First-principles data

hexagonal Hf(0001)/tetragonal PbClF(001) stack | r2SCAN+rVV10 (remark: this method failed a lab check: work of separation) | W_sep: 1.76 J/m²
tetragonal BaS3(100)/monoclinic BiSe2(10-1) stack | r2SCAN+rVV10 | W_sep: 0.79 J/m² | shortest film–substrate distance: 2.84 angstrom | interfacial dipole energy: -0.65 eV
orthorhombic NiSi(001)/hexagonal Ru(10-11) stack | r2SCAN+rVV10 | W_sep: 4.47 J/m² | shortest film–substrate distance: 2.27 angstrom | work function difference (NiSi minus Ru): -0.430 eV
hexagonal MoTe2(0001)/orthorhombic SiSe2(010) stack | r2SCAN+rVV10 | W_sep: 0.21 J/m² | shortest film–substrate distance: 3.87 angstrom | interfacial dipole energy: 0.12 eV
β-YSF(0001)/cubic GaAs(111)A stack, fit 3 | r2SCAN+rVV10 | W_sep: 0.659 J/m² | shortest film–substrate distance: 2.05 angstrom | interfacial dipole energy: 0.262 eV
CoAl(110) deposited on Zr-ended 211 MAX-type Zr2SnC(0001) | r2SCAN+rVV10 | W_sep: 4.26 J/m² | work of adhesion (lesser of the work of separation and twice the metal surface energy): 4.26 J/m² | wetting angle θ: 53.7 degrees | interface distance d_int: 2.41 angstrom
Ir(111) deposited on lithiophosphate-type Li3PO4(110) | r2SCAN+rVV10 (remark: this method failed a lab check: a work of adhesion's change between two substrates) | W_sep: 0.700 J/m² | work of adhesion (lesser of the work of separation and twice the metal surface energy): 0.698 J/m² | wetting angle θ: 139 degrees
C2/m TaAs2(20-1) on Fm-3m TiN(100) | r2SCAN+rVV10 | W_sep: 1.40 J/m² | shortest film–substrate distance: 2.72 angstrom | work function difference (TaAs2 minus TiN): 2.49 eV
Pt(111) deposited on HfO2(101) (tetragonal zirconia type) | r2SCAN+rVV10 (remark: this method failed a lab check: a work of adhesion's change between two substrates) | W_sep: 1.30 J/m² | work of adhesion (lesser of the work of separation and twice the metal surface energy): 1.30 J/m² | wetting angle θ: 112 degrees
rhombohedral Sb(0001)/hexagonal LaSeF(0001) stack | r2SCAN+rVV10 (remark: this method failed a lab check: work of separation) | W_sep: 0.42 J/m²
P-4m2 AlGaAs2(001) [zincblende (100)] on I-42d ZnSnSb2(100) | r2SCAN+rVV10 | W_sep: 0.62 J/m² | shortest film–substrate distance: 2.38 angstrom | interfacial dipole energy: -0.20 eV
cubic YPd3(100)/emplectite BiCuS2(001) stack | r2SCAN+rVV10 (remark: this method failed a lab check: work of separation) | W_sep: 1.90 J/m²
C15 YPt2(111)/α-Ti3SiC2(0001) stack | r2SCAN+rVV10 | W_sep: 4.90 J/m² | shortest film–substrate distance: 2.66 angstrom | work function difference (YPt2 minus Ti3SiC2): 0.13 eV
orthorhombic ScAlN2(110) [wurtzite (10-10)]/tetragonal AlGaAs2(100) [zincblende (110)] stack | r2SCAN+rVV10 | W_sep: 1.26 J/m² | shortest film–substrate distance: 1.88 angstrom | interfacial dipole energy: -1.65 eV
delafossite PtCoO2(01-12)/cubic LaH2(110) stack | r2SCAN+rVV10 | W_sep: 1.95 J/m² | shortest film–substrate distance: 2.46 angstrom | work function difference (PtCoO2 minus LaH2): 3.44 eV
ferroelectric orthorhombic ZrO2(210)/rhombohedral LiCoO2(0001) stack | r2SCAN+rVV10 | W_sep: 2.17 J/m² | shortest film–substrate distance: 1.80 angstrom | interfacial dipole energy: 3.23 eV
rock-salt CdO(100)/cubic AlAs(110) stack | r2SCAN+rVV10 | W_sep: 1.38 J/m² | shortest film–substrate distance: 1.76 angstrom
P6/mmm LaCu2(0001) on I4/mmm SrO2(001) | r2SCAN+rVV10 (remark: this method failed a lab check: work of separation) | W_sep: 7.22 J/m²
cubic SrS(100)/cubic SiGe(110) stack | r2SCAN+rVV10 | W_sep: 0.51 J/m² | shortest film–substrate distance: 2.29 angstrom | interfacial dipole energy: -2.43 eV
P63/mmc Lu(10-10) on Pnma Sn2S3(001) | r2SCAN+rVV10 (remark: this method failed a lab check: work of separation) | W_sep: 3.87 J/m²
hexagonal Ta2AlC(0001)/hexagonal Ti(0001) stack | r2SCAN+rVV10 | W_sep: 5.10 J/m² | shortest film–substrate distance: 2.69 angstrom | work function difference (Ta2AlC minus Ti): 0.48 eV
tetragonal CoSn2(110)/trigonal BaMg2As2(0001) stack | r2SCAN+rVV10 (remark: this method failed a lab check: work of separation) | W_sep: 1.01 J/m²
cubic ZnS(110)/orthorhombic SrV2O6(101) stack | r2SCAN+rVV10 | W_sep: 0.716 J/m² | shortest film–substrate distance: 1.99 angstrom | interfacial dipole energy: 1.46 eV
TiO2(112) (I4_1/amd)/orthorhombic Y3TaO7(010) stack, fit 2 | r2SCAN+rVV10 | W_sep: 1.45 J/m² | shortest film–substrate distance: 1.80 angstrom | interfacial dipole energy: 0.683 eV
C15 PrMg2(110)/tetragonal NbAs(101) stack | r2SCAN+rVV10 | W_sep: 2.70 J/m² | shortest film–substrate distance: 2.54 angstrom | work function difference (PrMg2 minus NbAs): -2.14 eV
ZrSi2-type HfGe2(001)/orthorhombic SrNb6O16(010) stack | r2SCAN+rVV10 (remark: this method failed a lab check: work of separation) | W_sep: 1.42 J/m²
Im-3m Li(111) on P-3m1 MgO2H2(0001) | r2SCAN+rVV10 (remark: this method failed a lab check: work of separation) | W_sep: 0.57 J/m²
Cu3Au(111) deposited on MnP-type NiSi(011) | r2SCAN+rVV10 | W_sep: 2.76 J/m² | work of adhesion (lesser of the work of separation and twice the metal surface energy): 2.76 J/m² | wetting angle θ: 46 degrees | interface distance d_int: 1.66 angstrom
F-43m InP(110) on P63/mmc MoSe2(0001) | r2SCAN+rVV10 | W_sep: 0.273 J/m² | shortest film–substrate distance: 3.36 angstrom | interfacial dipole energy: 0.0470 eV
PbFCl-type NdOCl(001)/trirutile MgTa2O6(100) stack | r2SCAN+rVV10 | W_sep: 0.779 J/m² | shortest film–substrate distance: 2.31 angstrom | interfacial dipole energy: -0.474 eV
I4/mmm MoSi2(110) on Fm-3m LuS(100) | r2SCAN+rVV10 | W_sep: 2.00 J/m² | shortest film–substrate distance: 2.66 angstrom | work function difference (MoSi2 minus LuS): 1.73 eV
tetragonal MoO2(101)/cubic BaF2(111) stack | r2SCAN+rVV10 (remark: this method failed a lab check: work of separation) | W_sep: 0.981 J/m²